Simulation summary

When SrGaH5 (Pnma, no. 62) is calculated with r2SCAN meta-GGA, the formation energy is -0.30 eV per atom.

We ran r2SCAN meta-GGA on Mn2Au8In (C2/m, no. 12) and found that its formation energy is -0.20 eV per atom.

We ran r2SCAN meta-GGA on Fe6GaAl5 (Cmmm) and found that its formation energy is -0.23 eV per atom.

We ran r2SCAN meta-GGA on NaZr8TaC8Bi2 (P3m1) and found that its formation energy is -0.85 eV per atom.

When ScB4 (P4/mbm, no. 127) is calculated with r2SCAN meta-GGA, the formation energy is -0.53 eV per atom.

We ran r2SCAN meta-GGA on La2Ni3CuGe4 (P-4m2, no. 115) and found that its formation energy is -0.68 eV per atom.

When SrMgPd2 (R-3m) is calculated with r2SCAN meta-GGA, the formation energy is -0.59 eV per atom.

When Sr2Pd4AgGa3 (P-4m2) is calculated with r2SCAN meta-GGA, the formation energy is -0.66 eV per atom.